{"formula": "1T-PdTe2(0001)/cubic ScPdSb(110) interface", "xc": "r2SCAN+rVV10", "remark": "this method failed a lab check: work of separation", "work of separation per unit area [J m-2]": 1.25}
{"formula": "R-3c Zr3O(11-23) on Fm-3m TaN(100)", "xc": "r2SCAN+rVV10", "work of separation per unit area [J m-2]": 3.73, "shortest interatomic distance across the interface [Å]": 2.16, "contact potential difference Φ(Zr3O) − Φ(TaN) [eV]": 0.824}
{"formula": "tetragonal BiOF(001)/rhombohedral BaTiF6(10-10) interface", "xc": "r2SCAN+rVV10", "work of separation per unit area [J m-2]": 0.329, "shortest interatomic distance across the interface [Å]": 2.46, "interfacial dipole shift [eV]": -0.168}
{"formula": "hexagonal MoSe2(0001)/orthorhombic LaYO3(100) interface", "xc": "r2SCAN+rVV10", "work of separation per unit area [J m-2]": 0.458, "shortest interatomic distance across the interface [Å]": 3.05, "interfacial dipole shift [eV]": 0.179}
{"formula": "F-43m CuBr(110) on F-43m GaAs(110)", "xc": "r2SCAN+rVV10", "work of separation per unit area [J m-2]": 0.911, "shortest interatomic distance across the interface [Å]": 2.29, "interfacial dipole shift [eV]": 0.134}
{"formula": "NiAs-type RhTe(10-10)/cubic VH2(110) interface", "xc": "r2SCAN+rVV10", "work of separation per unit area [J m-2]": 1.64, "shortest interatomic distance across the interface [Å]": 2.57, "contact potential difference Φ(RhTe) − Φ(VH2) [eV]": 0.856}
{"formula": "eulytite-type Bi4Ge3O12(100)/cubic Rb2O(100) interface", "xc": "r2SCAN+rVV10", "work of separation per unit area [J m-2]": 1.05, "shortest interatomic distance across the interface [Å]": 2.06, "interfacial dipole shift [eV]": 3.57}
{"formula": "tetragonal Ir3Si(001)/cubic Y2Ti2O7(100) interface", "xc": "r2SCAN+rVV10", "remark": "this method failed a lab check: work of separation", "work of separation per unit area [J m-2]": 1.28}
{"formula": "orthorhombic NbB(001)/cubic CaO(100) interface", "xc": "r2SCAN+rVV10", "remark": "this method failed a lab check: work of separation", "work of separation per unit area [J m-2]": 1.25}
{"formula": "trigonal Se(10-10)/rhombohedral BaTiO3(11-20) interface", "xc": "r2SCAN+rVV10", "work of separation per unit area [J m-2]": 0.37, "shortest interatomic distance across the interface [Å]": 2.67, "interfacial dipole shift [eV]": 0.10}
{"formula": "Ag(111) on Si3N4(0001) (α-silicon nitride structure)", "xc": "r2SCAN+rVV10", "remark": "this method failed its lab check", "interface separation energy [J m-2]": 0.97, "effective work of adhesion min(W_sep, 2γ_metal) [J m-2]": 0.97, "contact angle θ [degrees]": 103}
{"formula": "cubic ScS(100)/tetragonal BaHfN2(001) interface", "xc": "r2SCAN+rVV10", "remark": "this method failed a lab check: work of separation", "work of separation per unit area [J m-2]": 0.66}
{"formula": "cubic FeRh(100)/cubic Ir(100) interface", "xc": "r2SCAN+rVV10", "work of separation per unit area [J m-2]": 5.15, "shortest interatomic distance across the interface [Å]": 2.41}
{"formula": "hexagonal Hf(0001)/tetragonal ZnGeAs2(101) interface", "xc": "r2SCAN+rVV10", "remark": "this method failed a lab check: work of separation", "work of separation per unit area [J m-2]": 2.77}
{"formula": "Pm-3m FeNi3(110) on P-3m1 PtTe2(0001)", "xc": "r2SCAN+rVV10", "work of separation per unit area [J m-2]": 2.12, "shortest interatomic distance across the interface [Å]": 2.48, "contact potential difference Φ(FeNi3) − Φ(PtTe2) [eV]": -0.13}
{"formula": "monoclinic NbTe2(20-1)/hexagonal Re(0001) interface", "xc": "r2SCAN+rVV10", "work of separation per unit area [J m-2]": 1.77, "shortest interatomic distance across the interface [Å]": 2.67, "contact potential difference Φ(NbTe2) − Φ(Re) [eV]": -0.0143}